{"compound": "LaYBiTe (lanthanum yttrium bismuth telluride)", "space_group": "R3m, No. 160", "method": "r²SCAN+rVV10", "incompressibility [GPa]": 60}
{"compound": "Mg-Mn-Ni compound MgMnNi4", "space_group": "F-43m, No. 216", "method": "r2SCAN", "incompressibility [GPa]": 151}
{"compound": "Pd-Pt-Al compound PdPt3Al4", "space_group": "R3, No. 146", "method": "r2SCAN", "incompressibility [GPa]": 195}
{"compound": "Ag13Te (silver telluride)", "space_group": "Cmcm, No. 63", "method": "r²SCAN+rVV10", "incompressibility [GPa]": 100}